Calculated properties

FeTiO3 [P-1, triclinic]
functional: r2SCAN+U+rVV10
unit-cell volume: 105.3 Å³
number of formula units Z: 2
volume per atom: 10.53 Å³

K2PbSnI6 [P4/mmm, tetragonal]
functional: r2SCAN+rVV10
unit-cell volume (Z = 1): 480.4 Å³

CdSnSe2 [P4mm, tetragonal]
functional: rVV10
unit-cell volume (4 atoms): 114.7 Å³

LiMgPO4 [Pnma]
functional: r2SCAN0
unit-cell volume (28 atoms): 273.8 Å³

CsRbHfCl4Br2 [I-4m2, tetragonal]
functional: DFT-r2SCAN
unit-cell volume (Z = 2): 585.4 Å³
volume per atom: 32.52 Å³

Li2YAlSeS3 [Pm, monoclinic]
functional: AM05
unit-cell volume: 148.8 Å³
number of formula units Z: 1
volume per atom: 18.60 Å³

YWO4 [Cmmm, orthorhombic]
functional: DFT-HSE06
unit-cell volume: 155.3 Å³
number of formula units Z: 2
volume per atom: 12.94 Å³

Hf4TiC5 [C2/m]
functional: PET-MAD-S 1.6 (machine-learned potential)
unit-cell volume (20 atoms): 241.5 Å³

NbWTi4Si2C8 [Pm, monoclinic]
functional: DFT-r2SCAN
unit-cell volume (Z = 1): 199.6 Å³

ZrScAu2 [P4mm, tetragonal]
functional: DFT-HSE06
unit-cell volume: 79.67 Å³
number of atoms in the cell: 4
volume per atom: 19.92 Å³

Al3BN2P2 [P3m1, trigonal]
functional: MACE-MPA-0 (machine-learned potential)
unit-cell volume: 106.4 Å³
number of formula units Z: 1

CuCo2O4 [I41/amd]
functional: r2SCAN+U
unit-cell volume: 257.0 Å³
number of atoms in the cell: 28

Ga5BiAl2O12 [R3, rhombohedral]
functional: GFN1-xTB (tight binding)
unit-cell volume (hexagonal axes, 60 atoms): 667.2 Å³
volume per atom: 11.12 Å³

L12 Ni3Ge [Pm-3m, cubic]
functional: DFT-PBEsol
unit-cell volume: 43.72 Å³
number of atoms in the cell: 4
volume per atom: 10.93 Å³

stannite Cu2HgSnTe4
functional: DFT-HSE06
unit-cell volume (Z = 2): 486.7 Å³

high-temperature Ru2Ge3
functional: r2SCANh
unit-cell volume: 301.6 Å³
number of formula units Z: 4

CaMgAsN3 [P2_1, monoclinic]
functional: PET-OMat-S (machine-learned potential)
unit-cell volume: 166.1 Å³
number of atoms in the cell: 12
volume per atom: 13.84 Å³

SiC [P3m1, trigonal]
functional: non-SCC DFTB (tight binding)
unit-cell volume (6 atoms): 65.14 Å³

AuAlTe2 [Ibam, orthorhombic]
functional: r2SCAN+rVV10
unit-cell volume (16 atoms): 470.4 Å³

Ba2LaRuO6 [R-3]
functional: DFT-r2SCAN
remark: not the ground state
unit-cell volume (hexagonal axes): 470.7 Å³
number of formula units Z: 3
volume per atom: 15.69 Å³

KGaGeSe3S [P1, triclinic]
functional: HISS
unit-cell volume: 201.2 Å³
number of formula units Z: 1
volume per atom: 28.75 Å³

SbAlNP [R3m, rhombohedral]
functional: DFT (LDA)
unit-cell volume (hexagonal axes, 12 atoms): 194.8 Å³

Ta4PdCu [P4/mmm, tetragonal]
functional: DFT-PBEsol
unit-cell volume (Z = 1): 96.82 Å³

PbTiF6 [Fm-3m, cubic]
functional: vdW-DF-cx
unit-cell volume: 652.6 Å³
number of formula units Z: 4

Nb [Fm-3m]
functional: DFT-r2SCAN
unit-cell volume (4 atoms): 74.73 Å³

Y4As3 [R-3m]
functional: r2SCAN+rVV10
unit-cell volume (hexagonal axes, 21 atoms): 557.1 Å³

La2Rh [R-3m]
functional: PET-OMat-S (machine-learned potential)
unit-cell volume (hexagonal axes, 9 atoms): 293.6 Å³
volume per atom: 32.62 Å³

HfTaC2 [P-3m1, trigonal]
functional: DFT-PBEsol
unit-cell volume (Z = 1): 48.76 Å³

InBNSb [P-6m2, hexagonal]
functional: vdW-DF-cx
unit-cell volume (Z = 1): 78.21 Å³

B2 RhAl [Pm-3m]
functional: DFT-r2SCAN
unit-cell volume (Z = 1): 26.40 Å³

ScCl3 [R-3, rhombohedral]
functional: revPBE
remark: it relaxed far from the starting structure
unit-cell volume (hexagonal axes, Z = 6): 901.4 Å³
volume per atom: 37.56 Å³

LiAlS2 [P-4m2, tetragonal]
functional: DFT-r2SCAN
unit-cell volume: 78.08 Å³
number of formula units Z: 1